Simulation summary

r2SCAN meta-GGA run on FeCo4Ni7 (P-1) finished: volume of the conventional unit cell = 128.3 Å³, number of formula units Z = 1
PBEsol+U run on Au₂HgSiTe₄ (I4̄2m) finished: cell volume (Z = 2) = 484.0 Å³
DFT (PBEsol) run on Pt₂Co₅NiGe₄ (Fmm2) finished: unit cell volume = 611.1 Å³, number of formula units Z = 4
PET-OMAD-S+D3(BJ) (machine-learned potential) run on AgAlO₂ (R3̄m) finished: unit cell volume (hexagonal axes, 12 atoms) = 121.6 Å³
DFT (PBE) run on BaGdF5 (C2/c) finished: volume of the conventional unit cell (Z = 4) = 533.4 Å³, volume per atom = 19.05 Å³
r2SCAN+D3(BJ) run on HfZr₂Se₃TeS₂ (Cm) finished: volume of the conventional unit cell = 460.3 Å³, number of formula units Z = 2
r2SCAN+rVV10 run on Pb3SnTe4 (R-3m) finished: cell volume V (hexagonal axes) = 806.9 Å³, number of atoms in the cell = 24, volume per atom = 33.62 Å³
r2SCAN meta-GGA run on VRh (P4/mmm) finished: unit-cell volume = 26.80 Å³, number of atoms in the cell = 2, volume per atom = 13.40 Å³
DFT (PBEsol) run on spinel MgRh₂O₄ finished: unit-cell volume = 621.9 Å³, number of formula units Z = 8
MACE-MPA-0 (machine-learned potential) run on RuSn8 (P-62m) finished: unit-cell volume (9 atoms) = 230.2 Å³
PBE+U run on MnSiF₆ (R3̄) finished: conventional cell volume (hexagonal axes, Z = 3) = 317.3 Å³
PET-MAD-S 1.6 (machine-learned potential) run on GaP finished: unit-cell volume (8 atoms) = 161.8 Å³, volume per atom = 20.22 Å³